Calculated properties

compound & space group & theory & remark & result \\
\hline
Zr₃AlC₂ MAX phase & - & r²SCAN with spin–orbit coupling & The undoped crystal's own electrons and holes change the coefficient by 10 μV/K or more up to 10²¹ per cm³ at 300 K, up to 10²¹ at 600 K and up to 10²¹ at 900 K, and the second set's often at heavier doping and lower temperature too. Those values hang on the overlap, and on giving electrons and holes the same relaxation time. r2SCAN can close a real gap. HSE06 gives these bands no gap & Seebeck coefficient along a at zero doping and T = 300 K 8 μV K⁻¹; Seebeck coefficient along a at zero doping and T = 600 K 14 μV K⁻¹; Seebeck coefficient along a at zero doping and T = 900 K 17 μV K⁻¹ \\
Yb₂CdSb₂ & Cmc2₁, No. 36 & r²SCAN with spin–orbit coupling & The undoped crystal's own electrons and holes change the coefficient by 10 μV/K or more up to 10²¹ per cm³ at 300 K, up to 10²¹ at 600 K and up to 10²¹ at 900 K, and the second set's often at heavier doping and lower temperature too. Those values, of which some even have their sign reversed, hang on the overlap, and on giving electrons and holes the same relaxation time. r2SCAN can close a real gap. HSE06 gives these bands no gap; The holes are so heavy that they may hop rather than move in bands, which the calculation assumes & intrinsic Seebeck coefficient at 300 K -66 μV K⁻¹; intrinsic Seebeck coefficient at 600 K -74 μV K⁻¹; intrinsic Seebeck coefficient at 900 K -79 μV K⁻¹ \\
Ag₆SiO₄(SO₄) & I4₁/amd, No. 141 & HSE06 with spin–orbit coupling & - & Seebeck coefficient along a at zero doping and T = 600 K -238 μV K⁻¹; Seebeck coefficient along a at zero doping and T = 900 K -226 μV K⁻¹; undoped c-axis Seebeck coefficient at 600 K -437 μV K⁻¹; undoped c-axis Seebeck coefficient at 900 K -345 μV K⁻¹ \\
Sr₄BiSbO & I4mm, No. 107 & r²SCAN with spin–orbit coupling & The undoped crystal's own electrons and holes change the coefficient by 10 μV/K or more up to 10¹⁸ per cm³ at 900 K, and the second set's often at heavier doping and lower temperature too. Those values hang on the gap, and on giving electrons and holes the same relaxation time. r2SCAN usually makes a gap too narrow. HSE06 gives these bands a gap of 1.11 eV & intrinsic Seebeck coefficient at 600 K -155 μV K⁻¹; intrinsic Seebeck coefficient at 900 K -122 μV K⁻¹ \\
YPS & Pnma, No. 62 & HSE06 with spin–orbit coupling & - & intrinsic Seebeck coefficient at 600 K -505 μV K⁻¹; intrinsic Seebeck coefficient at 900 K -388 μV K⁻¹ \\
Sr₄Sn₄O₁₁ & Pm, No. 6 & HSE06 with spin–orbit coupling & - & Seebeck coefficient S of the undoped material in its most conductive direction at 600 K -622 μV K⁻¹; Seebeck coefficient S of the undoped material in its most conductive direction at 900 K -461 μV K⁻¹; 600 K undoped thermopower along the axis of second-highest σ -108 μV K⁻¹; 900 K undoped thermopower along the axis of second-highest σ -77 μV K⁻¹; intrinsic S at T = 600 K along the principal axis with the smallest σ -94 μV K⁻¹; intrinsic S at T = 900 K along the principal axis with the smallest σ -77 μV K⁻¹ \\
CaGe2 & P63mc & HSE06 with spin–orbit coupling & - & intrinsic Seebeck coefficient at 300 K -33 μV K⁻¹; intrinsic Seebeck coefficient at 600 K -57 μV K⁻¹; intrinsic Seebeck coefficient at 900 K -70 μV K⁻¹ \\
AlTaS₄ & P2/m, No. 10 & r²SCAN with spin–orbit coupling & The undoped crystal's own electrons and holes change the coefficient by 10 μV/K or more up to 10¹⁸ per cm³ at 300 K, up to 10²⁰ at 600 K and up to 10²⁰ at 900 K, and the second set's often at heavier doping and lower temperature too. Those values, of which some even have their sign reversed, hang on the gap, and on giving electrons and holes the same relaxation time. r2SCAN usually makes a gap too narrow. HSE06 gives these bands a gap of 0.55 eV & intrinsic S at T = 300 K along the principal axis with the smallest σ -25 μV K⁻¹; intrinsic S at T = 600 K along the principal axis with the smallest σ 185 μV K⁻¹; intrinsic S at T = 900 K along the principal axis with the smallest σ 239 μV K⁻¹ \\
Cd₈Te₇Se & F4̄3m, No. 216 & r²SCAN with spin–orbit coupling & The undoped crystal's own electrons and holes change the coefficient by 10 μV/K or more up to 10¹⁸ per cm³ at 900 K, and the second set's often at heavier doping and lower temperature too. Those values hang on the gap, and on giving electrons and holes the same relaxation time. r2SCAN usually makes a gap too narrow. HSE06 gives these bands a gap of 1.12 eV & intrinsic Seebeck coefficient at 600 K -443 μV K⁻¹; intrinsic Seebeck coefficient at 900 K -292 μV K⁻¹ \\
CdZn₃O₄ & P3m1, No. 156 & r²SCAN with spin–orbit coupling & The undoped crystal's own electrons and holes change the coefficient by 10 μV/K or more up to 10¹⁸ per cm³ at 600 K and up to 10¹⁹ at 900 K, and the second set's often at heavier doping and lower temperature too. Those values, of which some even have their sign reversed, hang on the gap, and on giving electrons and holes the same relaxation time. r2SCAN usually makes a gap too narrow. HSE06 gives these bands a gap of 1.70 eV & Seebeck coefficient along a at zero doping and T = 600 K -380 μV K⁻¹; Seebeck coefficient along a at zero doping and T = 900 K -252 μV K⁻¹; undoped c-axis Seebeck coefficient at 600 K -487 μV K⁻¹; undoped c-axis Seebeck coefficient at 900 K -335 μV K⁻¹ \\
DyAsS & Pnma & r²SCAN with spin–orbit coupling & The undoped crystal's own electrons and holes change the coefficient by 10 μV/K or more up to 10¹⁹ per cm³ at 300 K, up to 10¹⁹ at 600 K and up to 10²⁰ at 900 K, and the second set's often at heavier doping and lower temperature too. Those values, of which some even have their sign reversed, hang on the gap, and on giving electrons and holes the same relaxation time. r2SCAN usually makes a gap too narrow. In the DFT code and without spin-orbit coupling, HSE06 gives these bands a gap of 0.03 eV & intrinsic Seebeck coefficient at 300 K -92 μV K⁻¹; intrinsic Seebeck coefficient at 600 K -75 μV K⁻¹; intrinsic Seebeck coefficient at 900 K -72 μV K⁻¹ \\
NaPd₃Si₂ & Imm2, No. 44 & HSE06 with spin–orbit coupling & - & Seebeck coefficient along a at zero doping and T = 300 K -16 μV K⁻¹; Seebeck coefficient along a at zero doping and T = 600 K -30 μV K⁻¹; Seebeck coefficient along a at zero doping and T = 900 K -40 μV K⁻¹; undoped thermopower at 300 K with ∇T along b -8 μV K⁻¹; undoped thermopower at 600 K with ∇T along b -13 μV K⁻¹; undoped thermopower at 900 K with ∇T along b -17 μV K⁻¹ \\
Ag₂HgSnSe₂S₂ & Fmm2, No. 42 & r²SCAN with spin–orbit coupling & The undoped crystal's own electrons and holes change the coefficient by 10 μV/K or more up to 10¹⁹ per cm³ at 300 K, up to 10²⁰ at 600 K and up to 10²⁰ at 900 K, and the second set's often at heavier doping and lower temperature too. Those values, of which some even have their sign reversed, hang on the gap, and on giving electrons and holes the same relaxation time. r2SCAN usually makes a gap too narrow. HSE06 gives these bands a gap of 0.59 eV & undoped c-axis Seebeck coefficient at 300 K -101 μV K⁻¹; undoped c-axis Seebeck coefficient at 600 K -85 μV K⁻¹; undoped c-axis Seebeck coefficient at 900 K -78 μV K⁻¹ \\
AgNb(PO₄)₂ & C2/m, No. 12 & r²SCAN with spin–orbit coupling & The holes are so heavy that they may hop rather than move in bands, which the calculation assumes & Seebeck coefficient S of the undoped material in its most conductive direction at 900 K -1082 μV K⁻¹; 900 K undoped thermopower along the axis of second-highest σ -688 μV K⁻¹; intrinsic S at T = 900 K along the principal axis with the smallest σ 894 μV K⁻¹ \\
Hf₃ZrS₈ & R3̄m, No. 166 & r²SCAN with spin–orbit coupling & The undoped crystal's own electrons and holes change the coefficient by 10 μV/K or more up to 10¹⁸ per cm³ at 900 K, and the second set's often at heavier doping and lower temperature too. Those values hang on the gap, and on giving electrons and holes the same relaxation time. r2SCAN usually makes a gap too narrow. HSE06 gives these bands a gap of 1.69 eV & Seebeck coefficient along a at zero doping and T = 600 K -593 μV K⁻¹; Seebeck coefficient along a at zero doping and T = 900 K -350 μV K⁻¹; undoped c-axis Seebeck coefficient at 600 K 388 μV K⁻¹; undoped c-axis Seebeck coefficient at 900 K 246 μV K⁻¹ \\